First-principles data

crystal  symmetry  system  method  remark  result  experimental value
rock-salt zinc oxide  Fm-3m, no. 225  under biaxial strain of +1.5% in the (110) plane  PBEsol on HSE06 bands + SOC  -  electron mobility at 300 K (mean over directions) 378.1 cm²/(V s); electron mobility at 300 K (in the strained plane, on average) 377.7 cm²/(V s); electron mobility at 300 K (normal to the strained plane) 378.8 cm²/(V s)  unstrained ZnO (P63mc): electron mobility 190 cm²/(V s) (298 K)
Rb2LaBiTe4  P2/m, no. 10  -  r2SCAN shifted to the HSE06 gap + SOC  -  refractive index at 589 nm (at 8° from c) 3.24; refractive index at 589 nm (nearly perpendicular to the bc plane) 4.01; refractive index at 589 nm (along b) 4.32  -
8H-SiC  P63mc  P on C's site, site 2b at 1/3 2/3 0.47, in the growth that favours it most  r2SCAN with HSE06 band edges  -  formation energy with Fermi level at valence band top (charge +1) -0.10 eV  -
La2RuIrIn4  Amm2, no. 38  -  DFT (r2SCAN)  -  states at the Fermi level 0.38 per eV per atom  -
titanium triselenide  Cmcm, no. 63  in the TiS3 lattice  rVV10  -  lowest optical phonon at the zone centre (negative if imaginary) 58.06 cm⁻¹  -
C4H6AgN3  I-42d, no. 122  -  r2SCAN+rVV10  -  nearest neighbours (C–H) 1.09 Å; nearest neighbours (C–N) 1.33 Å; nearest neighbours (Ag–N) 2.15 Å  -
Fm-3m Ag(110) on Fdd2 Ba3P4(010)  -  -  r2SCAN+rVV10 with HSE06 band edges  this method failed a lab check: a barrier's change between two metals on one substrate  electron barrier 0.36 eV; hole barrier 0.71 eV  -
Ba3AgF7  Cmcm  -  DFT (r2SCAN)  -  mean electron mass 0.64 electron masses  -
Ti10Ga3As3  P-62m, no. 189  -  phonons alone in PBEsol, at 300 K  -  mean free path of electrons at 300 K 4.0 nm  -
CeZn11  I41/amd, no. 141  2p core orbital of zinc, reference: zinc, in space group 194  DFT (r2SCAN)  -  binding energy from the Fermi level 1021.96 eV; binding energy shift 0.16 eV; initial state part of the shift 0.21 eV; screening part of the shift -0.06 eV  -
SrHg2Mg2  I4/mmm, no. 139  -  hybrid DFT (HSE06)  -  energy of formation -0.39 eV per atom  -
TaVCu6Zn4  I4/mmm, no. 139  -  DFT (r2SCAN)  -  volume 12.8 Å³ per atom  -
aluminum thiophosphate  P222, no. 16  -  r2SCAN+rVV10  -  calculated least direct gap 3.04 eV  -
Ti3Cu4In2  P-3m1, no. 164  -  DFT (r2SCAN)  -  log moment slope with log volume 1.86; hydrostatic bulk modulus 124 GPa  -
Sr2Sb  P4/nmm  -  hybrid DFT (HSE06)  -  calculated band gap 0.40 eV  -
olivine-type Mg2SiS4  Pnma  Li on Mg's site, site 4c at 0.23 0.25 0.49  r2SCAN with HSE06 band edges  -  zero phonon line (electron capture at charge 0) 3.33 eV; relaxation energy (electron capture at charge 0) 0.51 eV; mean phonon energy (electron capture at charge 0) 41 meV; lower bound on the Huang Rhys factor (electron capture at charge 0) 12.6; classical barrier to nonradiative capture (electron capture at charge 0) 3.87 eV; emission peak if radiative (electron capture at charge 0) 2.82 eV  -